Y2PTe (P63/mmc) / r2SCAN+rVV10 / bulk modulus B 80 GPa